With DFT-r2SCAN, we obtain for Rb2Bi2Se3O9F2 (Cm) (remark: signs depend on the cell's orientation) a 13 component of the linear electro-optic tensor r of 2.47 pm/V, a 51 component of the linear electro-optic tensor r of 2.16 pm/V, a 11 component of the linear electro-optic tensor r of -0.81 pm/V and a 33 component of the linear electro-optic tensor r of 0.50 pm/V. Calculations on Sr2PdSn8 (P4/mmm) with DFT-r2SCAN yield a bulk resistivity times mean free path along the axis where the product is largest of 23.7 ×10⁻¹⁶ Ω m². With r²SCAN+D4, we obtain for PtSeS (P3m1) a bulk modulus of 46 GPa. Calculations on K2BaO2 (P-3m1) with MACE-MPA-0 (machine-learned potential) yield a G_VRH of 15.73 GPa, a Hill Young's modulus EH of 39.89 GPa, a c11 of 66.12 GPa, a c12 of 24.87 GPa, a c13 of 21.11 GPa and a c33 of 25.48 GPa. Calculations on MnCu2SiSe4 (I-42m) (biaxial ε∥ = +1.6%, (001) plane) with r²SCAN+rVV10 yield a magnetic moment per atom of 0.62 Bohr magnetons per atom. With DFT-r2SCAN, we obtain for Al8Zr3Sc (P3m1) a color coordinate L* of 79, a redness (a*) of 0.00, a yellowness (b*) of 2 and a chroma (C*ab) of 2. With r²SCAN with HSE06 band edges, we obtain for Pd2Si on GaAs(110) (remark: this method failed a lab check: a barrier's change between two contacts on one III–V crystal; this method failed a lab check: a barrier's change between two nitrides or other such compounds on Si or Ge) an n-type Schottky barrier height of 0.725 eV and a p-type Schottky barrier height of 0.501 eV. With r²SCAN with HSE06 band edges, we obtain for antisite S on the Zn sublattice in ZnCd2S3 (Imm2) (under the most favorable growth conditions for the defect) a defect formation energy of the +3 charge state for EF at the valence band edge of 1.49 eV, a defect formation energy of the +2 charge state for EF at the valence band edge of 1.04 eV, a defect formation energy of the +1 charge state for EF at the valence band edge of 1.35 eV, a defect formation energy of the 0 charge state for EF at the valence band edge of 2.24 eV, a defect formation energy of the -1 charge state for EF at the valence band edge of 4.05 eV and a defect formation energy of the -2 charge state for EF at the valence band edge of 5.91 eV. Calculations on Zr7CoO16 (P1) with DFT-r2SCAN yield a mass density of 5.65 g/cm^3, an energy above the lowest-energy combination of other phases of 86 meV per atom and an atomisation energy per atom of 7.08 eV/atom. With DFT-HSE06, we obtain for a complex of Be at the Ga position and a Ga-site vacancy in hexagonal GaN (remark: Be_Ga–v_Ga can rearrange into a lower defect) a pairing energy for (Be_Ga-V_Ga)^-1 formed from Be_Ga^-1 + V_Ga^0 (energy released on pairing) of 0.27 eV, a pairing energy for (Be_Ga-V_Ga)^-2 formed from Be_Ga^-1 + V_Ga^-1 (energy released on pairing) of -0.02 eV and a pairing energy for (Be_Ga-V_Ga)^-3 formed from Be_Ga^-1 + V_Ga^-2 (energy released on pairing) of -0.35 eV. Calculations on the cubic Sc2O3(100)/monoclinic ScTaO4(010) heterointerface with r²SCAN+rVV10 with HSE06 band edges yield a VBM of the film relative to the substrate of 0.16 eV and a CBM of the film relative to the substrate of 0.05 eV. Calculations on O at the Sb position in AgBa2Sb (Fm-3m) with r²SCAN+rVV10 with HSE06 band edges yield a zero-phonon energy for electron capture at a centre of charge +1 of 0.26 eV, a Franck-Condon shift dFC for capture of an electron by a center of charge +1 of 0.07 eV, an emission maximum assuming radiative electron capture by a center of charge +1 of 0.18 eV and an emission FWHM at 300 K for electron capture in charge state +1 of 0.15 eV.